r2SCAN meta-GGA predicts that β-Eu2SiO4 has a magnetisation μ0M of 1.68 T and an energy advantage of parallel spin alignment over the best alternative arrangement of 6 meV per magnetic atom. When Eu2SiO4 (orthorhombic, Pnma) is measured, the saturation moment per atom is 1.86 μB (single crystal, 0 K).
r2SCAN meta-GGA predicts that Ga1 Mn5 Ti6 in #71 has a magnetisation μ0M of 0.34 T and a spin polarization at the Fermi level of -46 %.
r2SCAN meta-GGA predicts that In2 Ir1 La3 Mg3 in #189 has a magnetisation μ0M of 0.027 T and a spin polarization at the Fermi level of -13 %.
r2SCAN meta-GGA gives Fe2 Pd5 Pt1 in #55 a magnetisation μ0M of 0.92 T and a spin polarization at the Fermi level of -48 %.
r2SCAN meta-GGA predicts that Li3 Pa1 Pu2 S6 in #12 has a magnetisation μ0M of 0.54 T and a spin polarization at the Fermi level of 100 %.
r2SCAN+U+rVV10 gives Cl12 Fe3 Sr1 in #161 a magnetisation μ0M of 0.32 T and a spin polarization at the Fermi level of 100 %.
r2SCAN+U+rVV10 gives Br2 Co1 H2 in #12 a magnetisation μ0M of 0.34 T.
r2SCAN+U predicts that Np1 O6 V2 in #12 has a magnetisation μ0M of 0.55 T.